DFT results

ordered TaSi0.5Ge1.5 [P3m1, no. 156] | PET-MAD-S 1.6 (machine-learned potential) (remark: doubtful: it relaxed to a cell whose proportions differ from the given one's by over 8%) | lowest zone-centre optic mode frequency (negative when imaginary): -51.96 cm-1
tetragonal scheelite BVO, -1% uniaxial strain along [001] | DFT (PBEsol) | lowest zone-centre optic mode frequency (negative when imaginary): 72.08 cm-1 | mean clamped-ion dielectric constant: 7.248 | zero-frequency electronic refractive index (directional average): 2.692 | n_e − n_o: -0.221; vs measured: unstrained BiVO4 (phase not stated): refractive index = 2.45 (at 670 nm, mean index)
CsVCl6 [F-43m, no. 216] | SevenNet-l3i5 (machine-learned potential) | lowest zone-centre optic mode frequency (negative when imaginary): 28.59 cm-1
Al3Ga2PAs4 [Imm2, no. 44], at 2 GPa | PET-OMAD-S (machine-learned potential) | lowest zone-centre optic mode frequency (negative when imaginary): 60.90 cm-1
Sc2MnRh3 [P-3m1, no. 164] | DFT (PBEsol) | lowest zone-centre optic mode frequency (negative when imaginary): 139.5 cm-1
Ga5AlP4Sb2 [Pmm2, no. 25], +0.75% biaxial strain in the (001) plane | DFT (PBEsol) | lowest zone-centre optic mode frequency (negative when imaginary): 49.50 cm-1
YCuTe2 [P-3m1] | DFT (PBEsol) | lowest zone-centre optic mode frequency (negative when imaginary): 64.91 cm-1
Al5N2P2As [R3m, no. 160], -3% uniaxial strain along [1-100], other dimensions held | DFT (PBEsol) | lowest zone-centre optic mode frequency (negative when imaginary): 43.25 cm-1
Sr2Au [Fm-3m] | SevenNet-0 (machine-learned potential) | lowest zone-centre optic mode frequency (negative when imaginary): 63.73 cm-1
CoPd2Ni [P4/mmm] | SevenNet-l3i5 (machine-learned potential) | lowest zone-centre optic mode frequency (negative when imaginary): 102.5 cm-1
FeCo2Ni2 [R3m, no. 160] | MEAM (force field) | lowest zone-centre optic mode frequency (negative when imaginary): 85.12 cm-1
Ga2Al3P3As2 [R3m, no. 160] | GFN1-xTB (tight binding) | lowest zone-centre optic mode frequency (negative when imaginary): 38.76 cm-1
VCrPt4 [Pmmm, no. 47], -1.5% uniaxial strain along [010] | DFT (PBEsol) | lowest zone-centre optic mode frequency (negative when imaginary): 75.71 cm-1
γ-germanium monotelluride, +1% biaxial strain in the (001) plane | r2SCAN+rVV10 | lowest zone-centre optic mode frequency (negative when imaginary): 24.59 cm-1
InSn3 [I4/mmm, no. 139] | DFT (PBEsol) | lowest zone-centre optic mode frequency (negative when imaginary): 50.99 cm-1
ordered InP0.5As0.5 [P3m1, no. 156], on the lattice of In2PSb | r2SCAN meta-GGA | lowest zone-centre optic mode frequency (negative when imaginary): 41.73 cm-1
Ir8Si [I4/mmm, no. 139] | MACE-MPA-0 (machine-learned potential) | lowest zone-centre optic mode frequency (negative when imaginary): 72.26 cm-1
IrRh2Co2Cu3 [Fmmm, no. 69] | MACE-MPA-0 (machine-learned potential) | lowest zone-centre optic mode frequency (negative when imaginary): 61.86 cm-1
TiNbGe [Pmm2, no. 25] | DFT (PBEsol) | lowest zone-centre optic mode frequency (negative when imaginary): 95.64 cm-1 | electron-phonon mass enhancement parameter λ: 0.274 | 300 K electron mean free path: 6.656 nm
Mg5HgO6 [P4/mmm, no. 123] | DFT (PBEsol) | lowest zone-centre optic mode frequency (negative when imaginary): -132.0 cm-1
Li2NaInCl6 [R3, no. 146] | DFT (PBEsol) | lowest zone-centre optic mode frequency (negative when imaginary): 88.50 cm-1 | mean clamped-ion dielectric constant: 3.132 | zero-frequency electronic refractive index (directional average): 1.770 | n_e − n_o: -0.006
SrCaSi [P42/mmc, no. 131] | DFT-LDA | lowest zone-centre optic mode frequency (negative when imaginary): 42.31 cm-1
Li7P [Fm-3m, no. 225] | PET-MAD-S 1.6 (machine-learned potential) | lowest zone-centre optic mode frequency (negative when imaginary): 88.96 cm-1
B2NP [P-4m2, no. 115], at 6 GPa | GFN1-xTB (tight binding) | lowest zone-centre optic mode frequency (negative when imaginary): 387.2 cm-1
LaAgOSe [P4/nmm], +1% uniaxial strain along [001] | HSE06 hybrid DFT | lowest zone-centre optic mode frequency (negative when imaginary): 42.15 cm-1
yttrium niobate [I41/amd, no. 141], +1.5% shear strain between [100] and [001] | DFT (PBEsol) | lowest zone-centre optic mode frequency (negative when imaginary): 82.63 cm-1 | mean clamped-ion dielectric constant: 4.085 | zero-frequency electronic refractive index (directional average): 2.021
BrCl [Cmcm] | rVV10 (remark: doubtful: it relaxed to a cell whose proportions differ from the given one's by over 8%) | lowest zone-centre optic mode frequency (negative when imaginary): 46.44 cm-1
CsRbLu2O4 [P-6m2, no. 187] | DFT (PBEsol) | lowest zone-centre optic mode frequency (negative when imaginary): 37.39 cm-1 | mean clamped-ion dielectric constant: 4.138 | zero-frequency electronic refractive index (directional average): 2.034 | n_e − n_o: -0.081
ordered Sn0.5Ge0.25Si0.25 [Pmm2, no. 25] | PET-OMat-S (machine-learned potential) | lowest zone-centre optic mode frequency (negative when imaginary): 57.48 cm-1
ordered InP0.75Sb0.25 [R3m, no. 160], on the lattice of In4As3Sb | GFN1-xTB (tight binding) | lowest zone-centre optic mode frequency (negative when imaginary): 18.75 cm-1
K2Na3H5 [C2/m] | HSE06 hybrid DFT | lowest zone-centre optic mode frequency (negative when imaginary): 81.38 cm-1
Zr5VC2N4 [P-6m2] | DFT (PBEsol) | lowest zone-centre optic mode frequency (negative when imaginary): 70.39 cm-1 | phonon-limited basal-plane resistivity at room temperature: 30.17 micro-ohm cm | phonon contribution to the c-axis resistivity at room temperature: 51.74 micro-ohm cm | electron-phonon mass enhancement parameter λ: 0.302 | 300 K electron mean free path: 7.661 nm